Simulation summary

When LuCo3 in R-3m is calculated with r²SCANh, the unit cell volume (hexagonal axes) is 518.8 Å³ and the number of formula units Z is 9.